DFT results

[r2SCAN+rVV10 with HSE06 band edges] PtO2(110) grown on cubic ZnS(110): VBO (PtO2 relative to ZnS) = 0.523 eV, CBO (PtO2 relative to ZnS) = -0.768 eV